crystal  space group  functional  electrons per atom (filled shells, Ga 4s)  band centre from the Fermi level (filled shells, Ga 4s) [eV]  electrons per atom (filled shells, Ga 4p)  band centre from the Fermi level (filled shells, Ga 4p) [eV]
CrMnFeGa  I-4m2, No. 119  DFT-r2SCAN  1.3  -7.48  2.8  -3.56